DFT (r2SCAN) run on Ca2Zn6Al (P-3m1) finished: nearest-neighbour spacing d(Zn–Zn) = 2.56 Å, nearest-neighbour bond length d(Zn–Al) = 2.69 Å, nearest-neighbour bond length d(Ca–Zn) = 3.08 Å
DFT (r2SCAN) run on Fe2Ga3 (P-3m1) finished: nearest-neighbour bond length d(Fe–Ga) = 2.42 Å
DFT (r2SCAN) run on LaPt4In4 (P63/mmc) finished: nearest-neighbour bond length d(Pt–In) = 2.71 Å, nearest-neighbour bond length d(La–Pt) = 3.05 Å
DFT (r2SCAN) run on Ca8NiAg2 (C2/m) finished: nearest-neighbour bond length d(Ca–Ni) = 2.76 Å, nearest-neighbour bond length d(Ca–Ag) = 3.04 Å
DFT (r2SCAN) run on Hf3CuAl3Si2 (P-62m) finished: nearest-neighbour bond length d(Cu–Al) = 2.50 Å, nearest-neighbour bond length d(Al–Si) = 2.57 Å, nearest-neighbour bond length d(Hf–Cu) = 2.65 Å
DFT (r2SCAN) run on Na3Pa2ZrSe6 (C2/m) finished: nearest-neighbour bond length d(Zr–Se) = 2.80 Å, nearest-neighbour bond length d(Pa–Se) = 2.87 Å, nearest-neighbour bond length d(Na–Se) = 2.95 Å
DFT (r2SCAN) run on CaGe(PO4)2 (C2/c) finished: nearest-neighbour bond length d(P–O) = 1.50 Å, nearest-neighbour bond length d(Ge–O) = 1.82 Å, nearest-neighbour bond length d(Ca–O) = 2.45 Å
r2SCAN+rVV10 run on Tl4Sc3NpTe8 (R-3m) finished: nearest-neighbour bond length d(Sc–Te) = 2.96 Å, nearest-neighbour bond length d(Np–Te) = 3.10 Å, nearest-neighbour bond length d(Tl–Te) = 3.32 Å
r2SCAN+U run on Cu3Cr4O12 (Im-3) finished: nearest-neighbour bond length d(Cu–O) = 1.84 Å, nearest-neighbour bond length d(Cr–O) = 1.91 Å
DFT (r2SCAN) run on K4GeO4 (P21/c) finished: nearest-neighbour bond length d(Ge–O) = 1.77 Å, nearest-neighbour bond length d(K–O) = 2.58 Å
r2SCAN+rVV10 run on K3CeNp2Te6 (C2/m) finished: nearest-neighbour bond length d(Np–Te) = 3.17 Å, nearest-neighbour bond length d(Ce–Te) = 3.19 Å, nearest-neighbour bond length d(K–Te) = 3.49 Å
DFT (r2SCAN) run on Zr3Sn2 (P4/mbm) finished: nearest-neighbour bond length d(Zr–Sn) = 2.90 Å